Calculated properties

NdCo2Cd (Pmma) was studied in DFT-PBEsol (remark: doubtful: the run may have ended in a false, metastable or unconverged electronic or spin state), where its enthalpy of formation equals -0.09 eV/atom.
Within r2SCAN+rVV10, orthorhombic CdBa2AsP (#36) is found to have a theoretical E_gap of 0.83 eV.
Within DFT-HSE06, β-Mo2Bi2O9 is found to have a theoretical E_gap of 4.01 eV. As measured, Mo2Bi2O9 (P21/c) has a band gap of 3.1 eV.
Within r2SCAN+rVV10, monoclinic C10H15N3O4 (#7) is found to have a single-crystal elastic constant C44 of 5.1 GPa, a single-crystal elastic constant C55 of 11.7 GPa, a single-crystal elastic constant C66 of 4.0 GPa, a single-crystal elastic constant C15 of -7.8 GPa, a single-crystal elastic constant C25 of -3.5 GPa and a single-crystal elastic constant C35 of -2.6 GPa.